Simulation summary

Formula  Space group  System  Functional  Result
monoclinic Y2O3  C2/m  F on O's site, site 4i at 0.03 0 0.66, in the growth that favours it most  r2SCAN with HSE06 band edges  formation energy for EF in the middle of the band gap -1.34 eV
radium chromium neptunium oxide (Ra₂CrNpO₆)  No. 225  -  r2SCAN+U  cell volume per atom 14.8 A^3/atom
alpha-Mn₂V₂O₇  No. 2  -  r2SCAN+U  elastic stiffness C45 -5.8 GPa; elastic stiffness C46 2.6 GPa; elastic stiffness C56 -1.6 GPa
barium gallium telluride (BaGa₂Te₄)  No. 97  -  r2SCAN+rVV10  me* in the ab plane 0.25 m0; electron effective mass along the c axis 0.24 m0